Simulation summary

According to HSE06 hybrid DFT, an Y-on-Hf substitution next to a W-on-Hf substitution in HfZrO4 (Pc) (ordered alloy) (remark: some electrons of W_Hf–Y_Hf(-5) may be the host's own; W_Hf–Y_Hf(-5) may not be converged; some electrons of W_Hf(-6) may be the host's own; W_Hf(-6) may not be converged; the host may rearrange around W_Hf(-6)) has a binding energy E_b (energy cost of separating the pair) for n-type limit, E_F = E_c of -0.38 eV.